- MgZnTeSe (space group #160), substitutional chromium impurity at the magnesium site: r2SCAN+rVV10 with HSE06 band edges ZPL (h⁺ capture at q = -1) 1.52 eV, lattice relaxation energy for hole capture by the -1 charge state 0.20 eV, avg. phonon energy (h⁺ capture at q = -1) 24 meV, lower-bound estimate of the Huang–Rhys parameter S for hole trapping in charge state -1 8.2, classical hole capture barrier from the configuration coordinate diagram (initial charge -1) 2.18 eV, emission peak energy for radiative hole capture in charge state -1 1.32 eV
- SiS2 (space group P21/c), Cl on S's site, site 4e at 0.25 0.14 0.49: r2SCAN+rVV10 with HSE06 band edges (remark: further charges may be stable) ZPL (h⁺ capture at q = -1) 2.50 eV, lattice relaxation energy for hole capture by the -1 charge state 1.05 eV, avg. phonon energy (h⁺ capture at q = -1) 34 meV, classical hole capture barrier from the configuration coordinate diagram (initial charge -1) 0.50 eV, emission peak energy for radiative hole capture in charge state -1 1.45 eV, emission bandwidth at 300 K for hole capture by a center of charge -1 0.59 eV
- orthorhombic lanthanum indate (space group #62), indium vacancy defect: r2SCAN with HSE06 band edges zero-phonon line for electron capture in charge state +1 3.07 eV, Franck–Condon shift for electron capture at charge +1 2.97 eV
- In3AlP4 (space group P-43m), In vacancy: r2SCAN with HSE06 band edges zero-phonon line for electron capture in charge state -1 1.04 eV, Franck–Condon shift for electron capture at charge -1 0.19 eV, average phonon energy for electron capture in charge state -1 26 meV, vertical emission energy for radiative electron capture by the -1 state 0.85 eV
- pabstite (BaSnSi3O9), barium vacancy defect: r2SCAN with HSE06 band edges (remark: further charges may be stable) zero-phonon line for electron capture in charge state -1 3.79 eV, Franck–Condon shift for electron capture at charge -1 1.41 eV, average phonon energy for electron capture in charge state -1 77 meV, Huang–Rhys factor S (lower bound, electron capture, q = -1) 18.4, classical barrier for electron capture by multiphonon emission at a center of charge -1 1.00 eV, vertical emission energy for radiative electron capture by the -1 state 2.38 eV
- MgZn2S3 (space group #44), zinc vacancy defect: r2SCAN with HSE06 band edges (remark: further charges may be stable) zero-phonon line for electron capture in charge state -1 2.04 eV, Franck–Condon shift for electron capture at charge -1 0.55 eV, average phonon energy for electron capture in charge state -1 28 meV, Huang–Rhys factor S (lower bound, electron capture, q = -1) 19.6, classical barrier for electron capture by multiphonon emission at a center of charge -1 1.00 eV, vertical emission energy for radiative electron capture by the -1 state 1.49 eV
- Rh2O3(II)-type gallium(III) oxide, substitutional erbium impurity at the gallium site: r2SCAN with HSE06 band edges (remark: further charges may be stable) zero-phonon line for electron capture in charge state +1 3.35 eV, Franck–Condon shift for electron capture at charge +1 1.32 eV, average phonon energy for electron capture in charge state +1 57 meV, Huang–Rhys factor S (lower bound, electron capture, q = +1) 23.2, classical barrier for electron capture by multiphonon emission at a center of charge +1 0.78 eV, vertical emission energy for radiative electron capture by the +1 state 2.03 eV
- LiCuCO3 (space group #14), substitutional promethium impurity at the copper site: r2SCAN with HSE06 band edges (remark: further charges may be stable) zero-phonon line for electron capture in charge state +1 2.26 eV, Franck–Condon shift for electron capture at charge +1 1.00 eV, average phonon energy for electron capture in charge state +1 59 meV, classical barrier for electron capture by multiphonon emission at a center of charge +1 0.39 eV, vertical emission energy for radiative electron capture by the +1 state 1.25 eV, emission FWHM at 300 K for electron capture in charge state +1 0.64 eV
- Pd(IO3)2 (space group Pbca), F on O's site, site 8c at 0.24 0.72 0.29: r2SCAN+rVV10 with HSE06 band edges zero-phonon line for electron capture in charge state +1 1.57 eV
- cubic Zn2Ti3O8, titanium on the zinc site: r2SCAN with HSE06 band edges (remark: further charges may be stable) ZPL (h⁺ capture at q = +1) 3.92 eV, lattice relaxation energy for hole capture by the +1 charge state 0.75 eV, avg. phonon energy (h⁺ capture at q = +1) 79 meV, lower-bound estimate of the Huang–Rhys parameter S for hole trapping in charge state +1 9.5, classical hole capture barrier from the configuration coordinate diagram (initial charge +1) 3.37 eV, emission peak energy for radiative hole capture in charge state +1 3.17 eV
- Ba2GeTe2Se2 (space group #11), selenium vacancy defect: r2SCAN+rVV10 with HSE06 band edges (remark: further charges may be stable) zero-phonon line for electron capture in charge state +2 1.07 eV, classical barrier for electron capture by multiphonon emission at a center of charge +2 0.09 eV
- disilicon dinitride oxide (Si2ON2) (space group #36), substitutional vanadium impurity at the silicon site: DD-RSH-CAM zero-phonon line for electron capture in charge state 0 4.30 eV, Franck–Condon shift for electron capture at charge 0 1.02 eV, average phonon energy for electron capture in charge state 0 121 meV, Huang–Rhys factor S (lower bound, electron capture, q = 0) 8.4, classical barrier for electron capture by multiphonon emission at a center of charge 0 2.64 eV, vertical emission energy for radiative electron capture by the 0 state 3.28 eV
- TiAs2O7 (space group C2/c), V on Ti's site: r2SCAN with HSE06 band edges zero-phonon line for electron capture in charge state +1 2.34 eV, Franck–Condon shift for electron capture at charge +1 0.75 eV, average phonon energy for electron capture in charge state +1 96 meV, Huang–Rhys factor S (lower bound, electron capture, q = +1) 7.8, classical barrier for electron capture by multiphonon emission at a center of charge +1 0.84 eV, vertical emission energy for radiative electron capture by the +1 state 1.59 eV
- Ca3WO6 (space group R-3), La on Ca's site: r2SCAN with HSE06 band edges (remark: further charges may be stable) ZPL (h⁺ capture at q = 0) 3.75 eV, lattice relaxation energy for hole capture by the 0 charge state 0.91 eV, avg. phonon energy (h⁺ capture at q = 0) 81 meV, lower-bound estimate of the Huang–Rhys parameter S for hole trapping in charge state 0 11.3, classical hole capture barrier from the configuration coordinate diagram (initial charge 0) 2.23 eV, emission peak energy for radiative hole capture in charge state 0 2.84 eV
- alpha-bismuth telluride, substitutional chromium impurity at the bismuth site: HSE06 ZPL (h⁺ capture at q = -1) 0.67 eV, lattice relaxation energy for hole capture by the -1 charge state 0.23 eV, avg. phonon energy (h⁺ capture at q = -1) 11 meV, lower-bound estimate of the Huang–Rhys parameter S for hole trapping in charge state -1 21.0, classical hole capture barrier from the configuration coordinate diagram (initial charge -1) 0.21 eV, emission peak energy for radiative hole capture in charge state -1 0.44 eV
- type-II clathrate germanium (space group #227), germanium self-interstitial: r2SCAN with HSE06 band edges (remark: further charges may be stable) ZPL (h⁺ capture at q = 0) 0.90 eV, lattice relaxation energy for hole capture by the 0 charge state 0.76 eV
- brannerite-type zinc metavanadate, zinc vacancy defect: r2SCAN with HSE06 band edges zero-phonon line for electron capture in charge state +3 3.02 eV, Franck–Condon shift for electron capture at charge +3 1.68 eV, average phonon energy for electron capture in charge state +3 28 meV, Huang–Rhys factor S (lower bound, electron capture, q = +3) 60.2, classical barrier for electron capture by multiphonon emission at a center of charge +3 0.27 eV, vertical emission energy for radiative electron capture by the +3 state 1.34 eV
- Ag2Al2Se3S (space group #5), selenium on the aluminum site: r2SCAN with HSE06 band edges ZPL (h⁺ capture at q = -1) 1.28 eV, lattice relaxation energy for hole capture by the -1 charge state 0.29 eV, avg. phonon energy (h⁺ capture at q = -1) 20 meV, classical hole capture barrier from the configuration coordinate diagram (initial charge -1) 0.84 eV, emission peak energy for radiative hole capture in charge state -1 0.99 eV, emission bandwidth at 300 K for hole capture by a center of charge -1 0.30 eV
- ZB gallium arsenide, substitutional hydrogen impurity at the arsenic site: r2SCAN with HSE06 band edges zero-phonon line for electron capture in charge state +2 0.77 eV, average phonon energy for electron capture in charge state +2 19 meV
- Zn4BeS5 (space group #119), substitutional fluorine impurity at the sulfur site, site 2c at 0 0.5 0.25: r2SCAN with HSE06 band edges ZPL (h⁺ capture at q = -1) 2.21 eV, lattice relaxation energy for hole capture by the -1 charge state 0.82 eV, avg. phonon energy (h⁺ capture at q = -1) 27 meV, lower-bound estimate of the Huang–Rhys parameter S for hole trapping in charge state -1 30.6, classical hole capture barrier from the configuration coordinate diagram (initial charge -1) 0.59 eV, emission peak energy for radiative hole capture in charge state -1 1.39 eV
- alpha-V2O5 (space group Pmmn), interstitial Li: HSE06 (remark: further charges may be stable) ZPL (h⁺ capture at q = 0) 2.58 eV, lattice relaxation energy for hole capture by the 0 charge state 0.83 eV, avg. phonon energy (h⁺ capture at q = 0) 90 meV, lower-bound estimate of the Huang–Rhys parameter S for hole trapping in charge state 0 9.2, classical hole capture barrier from the configuration coordinate diagram (initial charge 0) 0.93 eV, emission peak energy for radiative hole capture in charge state 0 1.75 eV
- Y3BiO7 (space group #2), bismuth on the yttrium site, site 2i at 0.46 0.99 0.25: r2SCAN with HSE06 band edges (remark: further charges may be stable) ZPL (h⁺ capture at q = +1) 1.66 eV, lattice relaxation energy for hole capture by the +1 charge state 0.90 eV, avg. phonon energy (h⁺ capture at q = +1) 54 meV, lower-bound estimate of the Huang–Rhys parameter S for hole trapping in charge state +1 16.7, classical hole capture barrier from the configuration coordinate diagram (initial charge +1) 0.16 eV, emission peak energy for radiative hole capture in charge state +1 0.76 eV
- Ca2HfO4 (space group Pbam), Ca vacancy: r2SCAN with HSE06 band edges zero-phonon line for electron capture in charge state -1 4.22 eV, Franck–Condon shift for electron capture at charge -1 1.17 eV, average phonon energy for electron capture in charge state -1 50 meV, Huang–Rhys factor S (lower bound, electron capture, q = -1) 23.4, classical barrier for electron capture by multiphonon emission at a center of charge -1 2.00 eV, vertical emission energy for radiative electron capture by the -1 state 3.05 eV
- K2LiAlH6 (space group #166), hydrogen vacancy defect, site 18h at 0.14 0.86 0.46: r2SCAN with HSE06 band edges ZPL (h⁺ capture at q = 0) 2.48 eV, lattice relaxation energy for hole capture by the 0 charge state 1.02 eV, avg. phonon energy (h⁺ capture at q = 0) 106 meV, lower-bound estimate of the Huang–Rhys parameter S for hole trapping in charge state 0 9.6, classical hole capture barrier from the configuration coordinate diagram (initial charge 0) 0.52 eV, emission peak energy for radiative hole capture in charge state 0 1.46 eV
- Y4GeO8 (space group #62), substitutional nitrogen impurity at the oxygen site, site 4c at 0.4 0.25 0.31: r2SCAN with HSE06 band edges zero-phonon line for electron capture in charge state 0 3.44 eV, Franck–Condon shift for electron capture at charge 0 1.24 eV, average phonon energy for electron capture in charge state 0 57 meV, Huang–Rhys factor S (lower bound, electron capture, q = 0) 21.8, vertical emission energy for radiative electron capture by the 0 state 2.21 eV
- cesium tetrathioarsenate (Cs3AsS4) (space group #62), substitutional fluorine impurity at the sulfur site, site 4c at 0.21 0.25 0.75: r2SCAN+rVV10 with HSE06 band edges (remark: further charges may be stable) zero-phonon line for electron capture in charge state 0 1.75 eV, Franck–Condon shift for electron capture at charge 0 0.98 eV, average phonon energy for electron capture in charge state 0 33 meV, Huang–Rhys factor S (lower bound, electron capture, q = 0) 29.7, classical barrier for electron capture by multiphonon emission at a center of charge 0 0.15 eV, vertical emission energy for radiative electron capture by the 0 state 0.76 eV
- scandium tellurate (Sc2TeO6) (space group #136), tellurium on the scandium site: r2SCAN with HSE06 band edges (remark: further charges may be stable) zero-phonon line for electron capture in charge state +3 2.34 eV, Franck–Condon shift for electron capture at charge +3 0.97 eV, average phonon energy for electron capture in charge state +3 63 meV, Huang–Rhys factor S (lower bound, electron capture, q = +3) 15.4, classical barrier for electron capture by multiphonon emission at a center of charge +3 0.49 eV, vertical emission energy for radiative electron capture by the +3 state 1.37 eV
- Sn5(BF4)F9 (space group #14), fluorine self-interstitial: r2SCAN+rVV10 with HSE06 band edges zero-phonon line for electron capture in charge state 0 3.56 eV, Franck–Condon shift for electron capture at charge 0 1.87 eV, vertical emission energy for radiative electron capture by the 0 state 1.69 eV, emission FWHM at 300 K for electron capture in charge state 0 0.82 eV
- defect chalcopyrite zinc thiogallate (space group #82), sulfur on the gallium site, site 2c at 0 0.5 0.25: r2SCAN with HSE06 band edges (remark: further charges may be stable) zero-phonon line for electron capture in charge state 0 1.72 eV, Franck–Condon shift for electron capture at charge 0 0.43 eV, average phonon energy for electron capture in charge state 0 34 meV, Huang–Rhys factor S (lower bound, electron capture, q = 0) 12.3, classical barrier for electron capture by multiphonon emission at a center of charge 0 0.99 eV, vertical emission energy for radiative electron capture by the 0 state 1.30 eV
- CsLiHgTe2 (space group #119), mercury vacancy defect: r2SCAN+rVV10 with HSE06 band edges (remark: further charges may be stable) zero-phonon line for electron capture in charge state -1 0.75 eV, Franck–Condon shift for electron capture at charge -1 0.52 eV, average phonon energy for electron capture in charge state -1 16 meV, Huang–Rhys factor S (lower bound, electron capture, q = -1) 33.4, classical barrier for electron capture by multiphonon emission at a center of charge -1 0.03 eV
- Ba2HfSe2S2 (space group I4/mmm), K on Ba's site: r2SCAN+rVV10 with HSE06 band edges (remark: further charges may be stable) zero-phonon line for electron capture in charge state 0 1.21 eV
- Mg5SeS4 (space group #139), sulfur self-interstitial: r2SCAN with HSE06 band edges zero-phonon line for electron capture in charge state +1 2.71 eV, Franck–Condon shift for electron capture at charge +1 0.33 eV, vertical emission energy for radiative electron capture by the +1 state 2.38 eV, emission FWHM at 300 K for electron capture in charge state +1 0.37 eV